Calculated properties

Formula & Space group & Case & Method & Superconducting temperature with 0.05 holes per atom in r2SCAN [K] & Superconducting temperature by anisotropic theory with 0.05 holes per atom in r2SCAN [K] & Electron-phonon coupling λ with 0.05 holes per atom in r2SCAN & Logarithmic mean energy of the phonons that couple with 0.05 holes per atom in r2SCAN [meV] \\
\hline
Ag2HgGeSe4 & I-42m & carriers: holes, per-atom: 0.05 & r2SCAN & 0.2 & 0.2 & 0.388 & 6.0 \\